Computed values

monoclinic As1 H3 La2 (space group C2/m, no. 12)
functional: r²SCAN
cell volume V: 412.8 Å³
number of formula units Z: 4

tetragonal Cu2 Mn1 S4 Si1 (space group I$\bar{4}$2m, no. 121)
functional: HSE06
cell volume V (Z = 2): 301.2 Å³

YMoN3 (space group Ama2)
functional: PBEsol
cell volume V (20 atoms): 286.9 Å³
volume per atom: 14.35 Å³

orthorhombic Hf3 O1 Pd1 (space group Cmcm, no. 63)
functional: PBEsol
cell volume V: 321.5 Å³
number of formula units Z: 4
volume per atom: 16.07 Å³

cubic N3 Sr3 Th1 (space group Pm$\bar{3}$m, no. 221)
functional: r²SCAN
cell volume V: 145.1 Å³
number of atoms in the cell: 7

Cs2TlMnF6 (space group Fm-3m)
functional: PBE
cell volume V: 811.1 Å³
number of atoms in the cell: 40

monoclinic Ge3 La3 Sc1 (space group C2, no. 5)
functional: r²SCAN
cell volume V (28 atoms): 763.6 Å³

orthorhombic F6 Hg1 Zn2 (space group Pmn2$_1$, no. 31)
functional: r²SCAN
cell volume V (Z = 2): 232.7 Å³
volume per atom: 12.93 Å³

triclinic Cs4 S3 Se2 Te1 (space group P1, no. 1)
functional: r²SCAN
cell volume V: 385.3 Å³
number of formula units Z: 1

Pb5P (space group R32)
functional: PBEsol
cell volume V (hexagonal axes): 490.4 Å³
number of atoms in the cell: 18

monoclinic C3 Ge2 Si7 (space group Cm, no. 8)
functional: PBEsol
cell volume V (24 atoms): 358.2 Å³

monoclinic S3 Sc6 Se2 (space group C2/m, no. 12)
functional: r2SCAN+rVV10
cell volume V: 431.2 Å³
number of atoms in the cell: 22
volume per atom: 19.60 Å³

orthorhombic Bi1 Br1 O2 Sr1 (space group Cmcm, no. 63)
functional: vdW-DF3-opt2
cell volume V (20 atoms): 417.8 Å³
volume per atom: 20.89 Å³

monoclinic C1 O6 Sn2 (space group C2, no. 5)
functional: LDA
cell volume V (18 atoms): 211.8 Å³

rhombohedral Ga7 N4 P2 Sb1 (space group R3m, no. 160)
functional: PET-MAD-S 1.6 (machine-learned potential)
cell volume V (hexagonal axes, 42 atoms): 680.4 Å³

tetragonal Co7 Sn4 Zr4 (space group I$\bar{4}$2m, no. 121)
functional: r²SCAN
cell volume V: 483.6 Å³
number of formula units Z: 2

tetragonal Ba2 Nb1 O6 Ti1 (space group P4/mmm, no. 123)
functional: r²SCAN
cell volume V (10 atoms): 133.1 Å³

tetragonal Mg2 Pt2 Rh2 Sc1 Ti1 (space group P$\bar{4}$2m, no. 111)
functional: HSE06
cell volume V (Z = 2): 246.7 Å³
volume per atom: 15.42 Å³

Ba2AlTaO6 (space group Fm-3m)
functional: PET-OMAD-S+D3(BJ) (machine-learned potential)
cell volume V: 492.4 Å³
number of atoms in the cell: 40

cubic Hf3 N4 (space group I$\bar{4}$3d, no. 220)
functional: PET-OMAD-S (machine-learned potential)
cell volume V: 421.0 Å³
number of formula units Z: 4

Ba2NaO3 (space group Immm)
functional: MACE-MPA-0 (machine-learned potential)
cell volume V: 230.8 Å³
number of formula units Z: 2

monoclinic Bi1 Cs1 K1 Sc1 Se4 (space group P2/m, no. 10)
functional: r2SCAN+D3(BJ)
cell volume V (8 atoms): 236.6 Å³

rock-salt PbTe (space group Fm-3m)
functional: PBE
cell volume V: 283.2 Å³
number of atoms in the cell: 8
volume per atom: 35.39 Å³

trigonal Pd2 Rb1 Se3 (space group P$\bar{3}$m1, no. 164)
functional: optB86b-vdW
cell volume V (Z = 2): 319.2 Å³